BaTm$_2$ZnO$_5$ (Pnma, no. 62), temperature: 600 K by r²SCAN -> 50% thermal conductivity accumulation frequency at 100 nm grain size 58 cm-1, 90% thermal conductivity accumulation frequency at 100 nm grain size 221 cm-1
ScZr$_2$Ti$_3$N$_6$ (C2/m, no. 12) by r²SCAN -> electric field gradient V$_{zz}$ at Sc -0.38 ×10²¹ V/m², asymmetry parameter of the electric field gradient at Sc 0.37, magnitude of e²qQ/h at the Sc site 2.02 MHz, maximum scandium nuclear quadrupole resonance (NQR) frequency 0.426 MHz, electric field gradient V$_{zz}$ at Zr -0.82 ×10²¹ V/m², asymmetry parameter of the electric field gradient at Zr 0.64